DFT results

YCo2Ag [P4/mmm]; HSE06 (remark: doubtful: it includes the strain energy of another functional's geometry); ΔHf 0.12 eV/atom
Sc2S3 [P-1]; r2SCAN; ν of the strongest IR band 201 1/cm; IIR of the strongest band 676 km/mol; IR intensity summed over all modes 4208 km/mol; highest infrared-active longitudinal optical mode frequency 406 1/cm
Sr4Pd5ZnP6 [Immm]; r2SCAN; Fermi-level density of states 0.27 per eV per atom
Ba2Zr7O16 [R-3], H(i); DD-RSH-CAM; (+1/-1) thermodynamic transition level above the valence band edge 4.82 eV; (+1/-1) thermodynamic transition level below the conduction band edge 1.67 eV
PtAg2F [R-3m]; r2SCAN; magnetic moment 0.00 Bohr magnetons per atom
Ca4Sn2SeO7 [Pm]; LDA; volume 13.9 Å3/atom
LaYH4 [I41/amd]; r2SCAN; magnetic moment 0.00 Bohr magnetons per atom
Li4InAsO6 [C2], Mo(As); HSE06; (+1/0) thermodynamic transition level above the valence band edge 2.61 eV; (+1/0) thermodynamic transition level below the conduction band edge 2.28 eV; (0/-1) thermodynamic transition level above the valence band edge 3.45 eV; (0/-1) thermodynamic transition level below the conduction band edge 1.44 eV; (-1/-2) thermodynamic transition level above the valence band edge 4.36 eV; (-1/-2) thermodynamic transition level below the conduction band edge 0.54 eV
B2 MnNi [Pm-3m]; r2SCAN; Raman efficiency dS/dΩ of the most intense line 0 ×10⁻⁹ per cm per sr; Raman efficiency summed over all modes 0 ×10⁻⁹ per cm per sr
Ag4SiO4 [P42/n]; r2SCAN; average atomic basin volume of silver from Bader analysis 19.0 Å3; average atomic basin volume of silicon from Bader analysis 2.8 Å3; average atomic basin volume of oxygen from Bader analysis 13.0 Å3
cotunnite HfO2 [Pnma], +2% uniaxial strain along [010]; GW (G₀W₀@HSE06); calculated band gap 5.45 eV; vs lab value: unstrained HfO2 (phase not stated): band gap = 5.6 eV
Sc2Sn [P63/mmc]; r2SCAN; imaginary part of the interband dielectric function at 3 eV 12; imaginary part of the interband dielectric function at 5 eV 8.0
Cs2Ti2O5 [C2/m]; r2SCAN; volume 18.0 Å3/atom
Ru3Ir2Cu2Al3 [P-1], neutral V(Ir), 30-atom cell; PBEsol; density of states N(E) averaged over approximately EF ± 0.4 eV 0.888 states/eV per atom
Ba5(BO3)3Br [C2221]; r2SCAN; single-crystal elastic constant C44 21.2 GPa; single-crystal elastic constant C55 18.4 GPa; single-crystal elastic constant C66 17.6 GPa
AgAlSi2O6 [C2/c]; HSE06; calculated band gap 4.87 eV
BaCaCuF7 [P21/c]; r2SCAN; main component Vzz of the EFG tensor at Ba 7.67 ×10²¹ V/m²; Ba quadrupolar asymmetry parameter ηQ 0.30; Ba quadrupolar coupling constant CQ (absolute value) 43.8 MHz; max. NQR freq. (Ba) 22.2 MHz; main component Vzz of the EFG tensor at Ca 3.23 ×10²¹ V/m²; Ca quadrupolar asymmetry parameter ηQ 0.22
film of BaAg2 (011) on Pt2B (0001); r2SCAN+rVV10; work of interfacial separation 2.37 J/m2; smallest cross-interface atomic separation 2.75 Å; work function of BaAg2 minus that of Pt2B -3.06 eV
Ta2Sn(110) [I4/mmm]; r2SCAN+rVV10; γ_surf 1.99 J/m2
NiAu5In4 [C2/m]; r2SCAN; closest Ni–In contact distance 2.65 Å; closest Ni–Au contact distance 2.71 Å; smallest gold–gold separation d_min 2.72 Å
Mg3NiO4 [Cmmm], at 300 K; r2SCAN+U; single-grain lattice thermal conductivity κl (a axis, 100 nm grain) 15 W/(m·K); single-grain lattice thermal conductivity κl (b axis, 100 nm grain) 13 W/(m·K); intragrain lattice thermal conductivity along c for a grain size of 100 nm 18 W/(m·K)
Sr4PbO6 [R-3c], (11-20) surface; r2SCAN; surface IP 4.31 eV
Ba2SrIn [P4/mmm]; r2SCAN; average Ba Bader charge 0.92 e; average Sr Bader charge -0.19 e; average In Bader charge -1.66 e
Cu5RuAl6 [Cmmm]; r2SCAN; density of states N(E) averaged over approximately EF ± 0.4 eV 0.235 states/eV per atom; G_VRH 66.48 GPa; E_Hill 173.7 GPa; Poisson's ratio from the Hill-averaged bulk and shear moduli 0.307; polycrystalline longitudinal sound velocity 6.200 km s⁻¹; polycrystalline transverse sound velocity 3.273 km s⁻¹